DFT results

## rutile SnO₂ (P4₂/mnm), vacancy-Nb pair (V(Sn)–Nb(Sn))
PBE0 results
remark: the host may rearrange around Nb_Sn–v_Sn(0); Nb_Sn–v_Sn can rearrange into a lower defect
(-2/0) thermodynamic transition level above the valence band edge: 2.30 eV

## C₁₃H₁₄O₃S (P1̄)
r2SCAN+rVV10 results
electron effective mass for density of states calculations: 8.7 m₀
effective density of states in the conduction band at 300 K: 6.4e+20 per cm³
energy distance from the lowest conduction band to the next: 0.00 eV
effective mass (holes): 7.1 m₀
density-of-states mass md* for holes: 12 m₀
NV (300 K): 9.9e+20 per cm³

## IrMg₂Na₃O₆ (C2/m)
r2SCAN shifted to the HSE06 gap results
photon energy at which the direct absorption coefficient reaches 10 μm⁻¹: 1.59 eV
ideal solar conversion efficiency of a 0.5 micron thick PV cell without phonon-assisted absorption: 28.2 %

## polar orthorhombic hafnia-type HfO₂ (210) with a Ta (110) overlayer
r2SCAN+rVV10 with HSE06 band edges results
n-type Schottky barrier: 1.92 eV

## FeMnSrP₂ (I4̄m2)
r²SCAN results
net magnetization: 0.20 μB/atom

## AlPtCaBa (R3m)
r2SCAN+rVV10 results
worst-axis ρ0λ: 56.0 ×10⁻¹⁶ Ω m²
current spin polarization: -17 %

## α-AlBaF₅
r²SCAN results
strongest infrared line wavenumber: 547 cm⁻¹
highest infrared intensity among the vibrational modes: 300 km/mol
ΣI_IR: 2035 km/mol
highest longitudinal-optic (LO) polar mode frequency: 734 cm⁻¹

## karrooite (MgTi2O5) (Cmcm)
GGA-PBEsol results
bulk modulus K: 172 GPa
observed: bulk modulus 158 GPa (karrooite (pseudobrookite type), disordered cations, K' fixed at 4, high-pressure X-ray diffraction)

## VNi₂AgS₄ (P4̄2m)
HSE results
calculated minimum direct band gap: 1.60 eV

## MgAs₂ (I4₁22), calculated at 600 K
r²SCAN results
frequency ω at which the normalized cumulative κL of 100 nm grains reaches 50%: 54 cm⁻¹
frequency ω at which the normalized cumulative κL of 100 nm grains reaches 90%: 143 cm⁻¹

## Ga₃Co₄Zr (R3̄m)
r²SCAN results
bulk modulus K: 161 GPa

## In₃Pd₂NiCa₆ (Cmmm)
PET-OMat-S (machine-learned potential) results
remark: doubtful: it relaxed to a cell whose proportions differ from the given one's by over 8%
isotropic aggregate VS: 1.970 km s⁻¹
Debye temperature from elastic constants: 224.1 K

## C₂₂H₁₆O₂ (Pc)
r2SCAN+rVV10 results
mean atoms-in-molecules (AIM) charge on C: 0.06 e
mean atoms-in-molecules (AIM) charge on H: 0.07 e
mean atoms-in-molecules (AIM) charge on O: -1.20 e

## BiNaSe₂ (R3̄m)
r2SCAN+rVV10 results
valence-band separation Ev1 − Ev2: 0.49 eV

## scheelite-type ZrGeO₄(001) surface
G₀W₀@r2SCAN, with the vacuum from r2SCAN results
E_vac − E_CBM (G0W0, most stable face): 2.82 eV
ionisation energy of the most stable surface (G₀W₀): 9.15 eV

## C13H9NSe (P212121), at 4 GPa
rVV10 results
lowest zone-centre optic mode frequency (negative when imaginary): 33.91 cm⁻¹

## Tm2Te2Se (R-3m)
HSE results
remark: 4f levels left out
calculated VBM–CBM gap: 1.44 eV

## ZnKSbTe₃ (P2₁/m)
r2SCAN+rVV10 results
energy above the convex hull: 14 meV atom⁻¹
E_coh: 2.72 eV atom⁻¹
theoretical density: 4.96 g/cm^3
formation enthalpy with spin-orbit coupling: -0.562 eV atom⁻¹

## EuK₄P₂S₈ (Ibam)
r2SCAN+rVV10 results
energy above the convex hull: 0.0 meV atom⁻¹
E_coh: 3.79 eV atom⁻¹
theoretical density: 2.74 g/cm^3

## VSiC₂ (R3m)
PET-OMat-S (machine-learned potential) results
G_Hill: 84.76 GPa
isotropic Young's modulus in the Voigt–Reuss–Hill (VRH) scheme: 222.3 GPa
c11: 353.5 GPa
c12: 120.8 GPa
c13: 109.2 GPa
c33: 381.8 GPa

## KLi2VO4 (I-42m)
r²SCAN results
V/N: 12.4 A^3/atom

## MgBeS2 (Pna21), (210) surface
r²SCAN results
surface formation energy: 0.56 J/m^2

## VSiF₆ (R3̄), calculated at 600 K
r2SCAN+U results
single-grain lattice thermal conductivity κl (a axis, 100 nm grain): 3.1 W/(m·K)
lattice thermal conductivity along the b axis within a single 100 nm grain: 3.1 W/(m·K)
κL ∥ c (within one 100 nm grain): 3.8 W/(m·K)

## Sn₂Ti₆As (P6̄2m)
r²SCAN results
tin electric field gradient (Vzz): 13.2 ×10²¹ V/m²
EFG asymmetry parameter η at the Sn site: 0.00
arsenic electric field gradient (Vzz): -5.24 ×10²¹ V/m²
EFG asymmetry parameter η at the As site: 0.00
absolute value of the nuclear quadrupole coupling constant of arsenic: 39.4 MHz
highest As NQR frequency: 19.7 MHz